Calculated properties

crystal; symmetry; method; remark; result
Li4Ba3Sb4; Immm; r2SCAN+rVV10; -; total spin moment 0.00 μB per formula unit
Mg3HfTi2Cu6; Cmmm; r2SCAN; another spin order may be lower; total magnetic moment 1.64 μB/formula unit
Ni5In; Cmmm; PBEsol; -; net magnetic moment 1.31 μB per formula unit
Sr3CaH6F2; F-43m; r2SCAN; -; total magnetic moment 0.00 μB per formula unit
V3Mn6AlSi2; Immm; r2SCAN; -; total spin moment 13.79 μB per formula unit
Ba3PtGa2; Pnma; r2SCAN; -; net magnetic moment 0.00 μB per formula unit
VMn2Si; Fm-3m; PBEsol; -; total spin moment 0.76 μB per formula unit
La3Co3Sb; P6_3/m; N12; another spin order may be lower; net magnetic moment 1.22 μB per formula unit
Zr4C3O; Pm-3m; r2SCAN; -; magnetic moment 0.00 μB/formula unit
NbSiO4; I4_1/amd; r2SCAN; -; total magnetic moment per formula unit 0.00 μB
Li2CuBeP2; P-4m2; r2SCAN; -; magnetic moment 0.00 μB/formula unit
YbZnSi; P-6m2; r2SCAN; the magnetic order is undecided; magnetic moment per formula unit 0.28 μB
Sc5ZnGa2; R-3m; r2SCAN; -; net moment per formula unit 2.59 μB
EuF2; Fm-3m; PBEsol; -; magnetic moment 7.00 μB per formula unit
Y10In3Bi3; P-62m; PBEsol; -; magnetic moment per formula unit 0.00 μB
MgTi2N; P6_3/mmc; r2SCAN; -; net moment per formula unit 0.00 μB